| formula | space group | method | result |
|---|---|---|---|
| Cd3ZnTe3Se | Amm2 | r2SCAN | volume of the unit cell 510.2 Å³; number of atoms in the cell 16 |
| LiMnPO4 | Cmcm | r2SCAN+U | volume of the unit cell 292.6 Å³; number of atoms in the cell 28 |
| RbInSe2 | I4/mcm | r2SCAN+rVV10 | unit-cell volume 478.7 Å³; number of atoms in the cell 16 |
| BiPb2NbO6 | Amm2 | MACE-MPA-0 (machine-learned potential) | cell volume V (Z = 2) 352.1 Å³ |
| Fe6Sn3Si2Ge | P-6m2 | PBEsol | cell volume V 180.2 Å³; number of formula units Z 1 |
| Zr3C2Si | P6_3/mmc | HSE03 | volume of the unit cell (12 atoms) 180.4 Å³ |
| PdNi3Ge2Si2 | Pm | PBE | cell volume (8 atoms) 110.6 Å³ |
| Ti2NbIn | Cmcm | PET-OMat-S (machine-learned potential) | conventional cell volume (16 atoms) 292.7 Å³ |
| WTe3O12 | P-1 | r2SCAN | unit-cell volume 187.5 Å³; number of atoms in the cell 16; volume per atom 11.72 Å³ |
| Cu2HgS2 | C2/m | r2SCAN+rVV10 | unit cell volume 197.8 Å³; number of formula units Z 2 |
| PtNi2 | P21/m | PBE | unit cell volume (6 atoms) 76.07 Å³; volume per atom 12.68 Å³ |
| BaCuGe3 | I4mm | SevenNet-0 (machine-learned potential) | conventional cell volume 217.7 Å³; number of formula units Z 2 |
| Ca2H3Cl | P-3m1 | r2SCAN | unit cell volume (6 atoms) 83.82 Å³ |
| TiNb8C8 | P-31m | PBEsol | unit cell volume (17 atoms) 195.3 Å³; volume per atom 11.49 Å³ |
| VCu7 | Fm-3m | HSE06 | unit cell volume (32 atoms) 403.4 Å³; volume per atom 12.61 Å³ |
| LiPt2Se3 | R-3m | r2SCAN | unit cell volume (hexagonal axes, Z = 6) 799.9 Å³ |
| La4CoBiSb | Amm2 | r2SCAN | cell volume (14 atoms) 425.3 Å³; volume per atom 30.38 Å³ |
| Cs2Mn5O9 | P-3m1 | PBEsol | unit cell volume (16 atoms) 209.6 Å³ |
| Cs2TlVO4 | P2_1/m | PBE+U | unit-cell volume 387.5 Å³; number of formula units Z 2; volume per atom 24.22 Å³ |
| Ga4Al2N3P3 | P3m1 | PBEsol | unit cell volume (12 atoms) 184.1 Å³ |
| MgZn4O5 | R3m | rigid-ion Morse (force field) | cell volume (hexagonal axes) 352.3 Å³; number of formula units Z 3 |
| Ti4AsSbBi2 | P2/m | HSE06 | volume of the unit cell 168.2 Å³; number of atoms in the cell 8; volume per atom 21.02 Å³ |
| RaCaScSbO6 | F-43m | PBEsol | unit cell volume (40 atoms) 540.3 Å³ |
| BaCdSn2Se4 | C2/m | PBEsol | cell volume 443.5 Å³; number of atoms in the cell 16; volume per atom 27.72 Å³ |